Calculated properties

According to r2SCAN meta-GGA, BaCuO2 (Cmcm, no. 63) has a square root of the per-axis mean-square displacement (MSD) of Ba at 0 K of 0.040 Å, a square root of the per-axis mean-square displacement (MSD) of Cu at 0 K of 0.041 Å and a square root of the per-axis mean-square displacement (MSD) of O at 0 K of 0.061 Å.